First-principles data

- CaCd2In (Fm-3m): r²SCAN-L unit cell volume (Z = 4) 392.7 Å³, volume per atom 24.54 Å³
- Ag2CdTe4Ti (I-42m): PBEsol unit cell volume 499.5 Å³, number of atoms in the cell 16
- MgO2Zn (R-3m): PBEsol conventional cell volume (hexagonal axes) 114.4 Å³, number of formula units Z 3
- As4GaLa2Pd3 (P-4m2): r2SCAN volume of the conventional unit cell (Z = 1) 202.0 Å³
- Au3Cs2FS2 (R-3m): PBE cell volume V (hexagonal axes) 790.1 Å³, number of formula units Z 3, volume per atom 32.92 Å³
- MgCr2O4 (magnesium chromite) (Fd-3m): revTPSS unit cell volume (56 atoms) 581.8 Å³
- CuGa4Ni3Y2 (P-4m2): r2SCAN unit cell volume (Z = 1) 162.0 Å³
- Cl2P4SeSi (P21/c): r²SCAN+rVV10 conventional cell volume (Z = 4) 834.9 Å³